Calculations on barium silver tin fluoride (BaAg<sub>2</sub>SnF<sub>8</sub>) in P2/m with DFT-r2SCAN yield a distance to the convex hull of 73 meV/atom, an E<sub>coh</sub> of 4.07 eV atom⁻¹, a ρ<sub>calc</sub> of 5.38 g/cm3 and a ΔE<sub>f</sub> with SOC of -2.556 eV atom⁻¹.

With DFT-PBEsol, we obtain for tin silicide (SnSi<sub>5</sub>) in P-3m1 (on the lattice of GeSi5) an average DOS within approximately ±0.4 eV of the Fermi level of 0.187 states/eV per atom.

Calculations on a S atom occupying a Se lattice site (SSe) in La<sub>2</sub>OSe<sub>2</sub> in Ibam (1 in 12) with DFT-HSE06 yield a theoretical max. energy gap near E<sub>F</sub> of 1.473 eV and a theoretical energy gap between occupied and unoccupied states of 1.473 eV.

In the lab, NiCO3 (R-3c) shows a density of 4.39 g/cm³ (anhydrous). With r²SCAN+U, we obtain for nickelous carbonate in R-3c a ρ<sub>calc</sub> of 4.38 g/cm3 and an energy above the lowest-energy combination of other phases of -135 meV/atom.